Computed values

[r²SCAN+U] NiVO3 (nickel vanadium oxide) (P-1): MFP above which phonons contribute half of κ_L at 300 K from the Boltzmann transport equation with r²SCAN+U = 49.8 nm, relative weight of four-phonon processes in the scattering of heat-conducting phonons at 300 K (r2SCAN+U Boltzmann transport) = 4.2 %
[r²SCAN] Ta2MnB2 (tantalum manganese boride) (Immm): mean imaginary part of the interband dielectric function from 800 to 2500 nm = 41
[r²SCAN+rVV10] CsTlAg2I4 (cesium thallium silver iodide) (I222): energy above the ground-state hull = 75 meV per atom, cohesion energy = 2.61 eV per atom, density ρ = 5.46 g cm⁻³, formation energy E_f calculated with spin–orbit coupling (SOC) = -0.671 eV per atom
[r²SCAN+SOC] Cs2Pt3Se4 (cesium platinum selenide) (Fmmm), electrons: Seebeck coefficient S at T = 300 K and doping concentration 1e+18 cm⁻³ = -639 μV K⁻¹, Seebeck coefficient S at T = 300 K and doping concentration 1e+19 cm⁻³ = -442 μV K⁻¹, Seebeck coefficient S at T = 300 K and doping concentration 1e+20 cm⁻³ = -252 μV K⁻¹, Seebeck coefficient S at T = 300 K and doping concentration 1e+21 cm⁻³ = -88 μV K⁻¹
[r²SCAN+SOC] Sc2GaF9 (scandium gallium fluoride) (P-3m1), electrons (remark: The electrons are so heavy that they may hop rather than move in bands, which the calculation assumes): Seebeck coefficient S at T = 900 K and doping concentration 1e+18 cm⁻³ = -914 μV K⁻¹, Seebeck coefficient S at T = 900 K and doping concentration 1e+19 cm⁻³ = -715 μV K⁻¹, Seebeck coefficient S at T = 900 K and doping concentration 1e+20 cm⁻³ = -517 μV K⁻¹, Seebeck coefficient S at T = 900 K and doping concentration 1e+21 cm⁻³ = -317 μV K⁻¹
[r²SCAN] Na2Rh2SnO6 (sodium rhodium tin oxide) (C2/m): computed minimum direct band gap = 2.17 eV, computed band gap with SOC = 2.08 eV
[HSE] Y3ScO6 (yttrium scandium oxide) (R-3): enthalpy of formation = -3.73 eV per atom
[r²SCAN] SrMgPt2Ga4 intermetallic (Amm2): strontium electric field gradient (V_zz) = 6.62 ×10²¹ V/m², EFG asymmetry (Sr) = 0.58, unsigned quadrupole coupling constant (QCC) of Sr = 48.8 MHz, highest-frequency Sr NQR line = 7.91 MHz, magnesium electric field gradient (V_zz) = -1.72 ×10²¹ V/m², EFG asymmetry (Mg) = 0.99
[r²SCAN] RaPdF6 (R-3m): minimum palladium–fluorine bond distance d_min = 1.92 angstrom, minimum radium–fluorine bond distance d_min = 2.87 angstrom
[r²SCAN] Li2Mo4O13 (P-1): energy above the ground-state hull = 9 meV per atom, cohesion energy = 5.45 eV per atom, density ρ = 4.01 g cm⁻³
[r²SCAN] Nb5Fe (Cmmm): enthalpy of formation = 0.05 eV per atom
[r²SCAN] Pt6AuSn (Fm-3m): bulk modulus K = 228 GPa
[r²SCAN] BaNi2P2 (barium nickel phosphide) (I4/mmm), (101) surface, P termination above Ni: average surface stress (f_xx + f_yy)/2 (positive in tension) = 1.1 N/m
[HSE] LaTi4(PO4)6 (P1): largest magnitude of the magnetisation integrated over one Ti-centred atomic sphere = 0.69 μB
[r²SCAN] V2C (vanadium carbide) (P-3m1) (remark: doubtful): mean Fermi velocity ⟨v_F⟩ = 2.222 10⁵ m/s
[r²SCAN] Ca2Ir2Sb (calcium iridium antimonide) (C2/c): mean net atomic charge of Ca from Bader analysis = 1.38 e, mean net atomic charge of Ir from Bader analysis = -1.33 e, mean net atomic charge of Sb from Bader analysis = -0.12 e
[r²SCAN] GaAl2As3 (gallium aluminum arsenide) (Cc) (remark: signs depend on the cell's orientation): Pockels tensor component r33 = 1.73 pm/V, Pockels tensor component r21 = 1.17 pm/V, Pockels tensor component r62 = 1.17 pm/V, Pockels tensor component r11 = -1.16 pm/V, Pockels tensor component r42 = -0.82 pm/V, Pockels tensor component r51 = -0.82 pm/V
[r²SCAN+U] Na3Ni2PtO6 (sodium nickel platinum oxide) (C2/m): mean net atomic charge of Na from Bader analysis = 0.87 e, mean net atomic charge of Ni from Bader analysis = 1.31 e, mean net atomic charge of Pt from Bader analysis = 1.63 e, mean net atomic charge of O from Bader analysis = -1.14 e
[HSE] Sr2Au4SnSi3 (strontium gold tin silicide) (P-4m2): computed VBM–CBM gap = 0.00 eV
[r²SCAN] Ca3Ga3NbSi2O14 (P321): conduction-band Fröhlich electron–phonon coupling constant = 6.85, mean energy of the longitudinal polar phonons = 49 meV
[r²SCAN] MgPdPtSn (F-43m): bulk modulus K = 140 GPa
[r²SCAN] Li2YbSnO4 (lithium ytterbium tin oxide) (Imm2): Fermi-level DOS including spin-orbit effects = 0.57 per eV per atom
[r²SCAN] SrPb(OH)2Br2 (Cm): hole eff. mass (7° from a) = 1.0 m0, effective mass of holes at 7° to the ab-plane normal = 3.6 m0, hole effective mass along [010] = 5.1 m0
[r²SCAN shifted to the HSE06 gap] PbCrO4 (lead chromium oxide) (P21/c): RI (long-wavelength limit) = 2.33, optical dielectric constant = 5.41, real part of the complex refractive index at 589 nm = 2.47, long-wavelength refractive-index anisotropy = 0.174, birefringence at a wavelength of 589 nm = 0.243, reciprocal dispersive power = 10 [measured: refractive index = 2.31 (crocoite), size of the birefringence = 0.37 (crocoite, single crystal)]